Computed values

HSE06 with spin–orbit coupling gives holes in Li6MoN4 [P42/nmc] a thermoelectric power (TEP) at 900 K with doping of 1e+18 per cubic centimetre of 786 uV/K, a thermoelectric power (TEP) at 900 K with doping of 1e+19 per cubic centimetre of 588 uV/K, a thermoelectric power (TEP) at 900 K with doping of 1e+20 per cubic centimetre of 391 uV/K and a thermoelectric power (TEP) at 900 K with doping of 1e+21 per cubic centimetre of 207 uV/K.

HSE06 with spin–orbit coupling predicts that holes in BiSc(BO3)2 [R-3] has a thermoelectric power (TEP) at 900 K with doping of 1e+18 per cubic centimetre of 826 uV/K, a thermoelectric power (TEP) at 900 K with doping of 1e+19 per cubic centimetre of 628 uV/K, a thermoelectric power (TEP) at 900 K with doping of 1e+20 per cubic centimetre of 430 uV/K and a thermoelectric power (TEP) at 900 K with doping of 1e+21 per cubic centimetre of 231 uV/K.

r2SCAN with spin–orbit coupling predicts that holes in AgGaTeS [Cc] (remark: The undoped crystal's own electrons and holes change the coefficient by 10 μV/K or more up to 10¹⁸ per cm³ at 900 K, and the second set's often at heavier doping and lower temperature too. Those values hang on the gap, and on giving electrons and holes the same relaxation time. r2SCAN usually makes a gap too narrow. HSE06 gives these bands a gap of 1.58 eV) has a thermoelectric power (TEP) at 900 K with doping of 1e+18 per cubic centimetre of 656 uV/K, a thermoelectric power (TEP) at 900 K with doping of 1e+19 per cubic centimetre of 471 uV/K, a thermoelectric power (TEP) at 900 K with doping of 1e+20 per cubic centimetre of 287 uV/K and a thermoelectric power (TEP) at 900 K with doping of 1e+21 per cubic centimetre of 143 uV/K.

r2SCAN with spin–orbit coupling gives holes in K2Zr(IO3)6 [R-3] a thermoelectric power (TEP) at 900 K with doping of 1e+18 per cubic centimetre of 768 uV/K, a thermoelectric power (TEP) at 900 K with doping of 1e+19 per cubic centimetre of 570 uV/K, a thermoelectric power (TEP) at 900 K with doping of 1e+20 per cubic centimetre of 372 uV/K and a thermoelectric power (TEP) at 900 K with doping of 1e+21 per cubic centimetre of 177 uV/K.